First-principles data

crystal	symmetry	theory	remark	result
bismuth selenide chloride (BiSeCl)	Pnma	r2SCAN+rVV10	-	elastic stiffness constant C44 14.4 GPa; elastic stiffness constant C55 9.8 GPa; elastic stiffness constant C66 28.4 GPa
SrPdCu	Imma	r²SCAN	-	elastic stiffness constant C44 29.2 GPa; elastic stiffness constant C55 37.4 GPa; elastic stiffness constant C66 20.8 GPa
AgCs2NbS4	Fddd	r2SCAN+rVV10	-	elastic stiffness constant C44 3.7 GPa; elastic stiffness constant C55 3.4 GPa; elastic stiffness constant C66 13.1 GPa
CrH16C8O2Br2	P-1	r2SCAN+rVV10	-	elastic stiffness constant C45 -0.6 GPa; elastic stiffness constant C46 -0.4 GPa; elastic stiffness constant C56 1.8 GPa
Bi2Ga2In7	C2/m	r²SCAN	elastically unstable	elastic stiffness constant C11 48.0 GPa; elastic stiffness constant C12 35.0 GPa; elastic stiffness constant C13 40.7 GPa; elastic stiffness constant C22 48.0 GPa; elastic stiffness constant C23 38.7 GPa; elastic stiffness constant C33 45.9 GPa
BaK2Mo2O8	R-3m	r²SCAN	-	elastic stiffness constant C11 56.2 GPa; elastic stiffness constant C12 27.2 GPa; elastic stiffness constant C13 27.9 GPa; elastic stiffness constant C33 87.9 GPa; elastic stiffness constant C44 15.5 GPa; elastic stiffness constant C14 -0.9 GPa
Bi2Sr2Zn	Pbcm	r2SCAN+rVV10	-	elastic stiffness constant C44 25.4 GPa; elastic stiffness constant C55 22.2 GPa; elastic stiffness constant C66 22.8 GPa
AuSn2	Pnnm	r²SCAN	-	elastic stiffness constant C44 13.8 GPa; elastic stiffness constant C55 39.5 GPa; elastic stiffness constant C66 38.6 GPa